DFT results

Calculations on CaMo2O5(SeO3)2 [P-1] with r²SCAN+rVV10 yield an elastic stiffness constant C44 of 25.8 GPa, an elastic stiffness constant C55 of 43.6 GPa, an elastic stiffness constant C66 of 31.6 GPa, an elastic stiffness constant C14 of 14.5 GPa, an elastic stiffness constant C15 of -20.9 GPa and an elastic stiffness constant C16 of -15.1 GPa.
With r2SCAN, we obtain for Ir5Ge7 [I4mm] an elastic stiffness constant C11 of 294 GPa, an elastic stiffness constant C12 of 161 GPa, an elastic stiffness constant C13 of 124 GPa, an elastic stiffness constant C33 of 288 GPa, an elastic stiffness constant C44 of 44.1 GPa and an elastic stiffness constant C66 of 114 GPa.
With r2SCAN, we obtain for sudburyite (PdSb) [P63/mmc] an elastic stiffness constant C11 of 154 GPa, an elastic stiffness constant C12 of 112 GPa, an elastic stiffness constant C13 of 82.6 GPa, an elastic stiffness constant C33 of 176 GPa and an elastic stiffness constant C44 of 43.8 GPa.
With r²SCAN+rVV10, we obtain for Ca6AsP2I3 [C2/m] an elastic stiffness constant C46 of 3.6 GPa.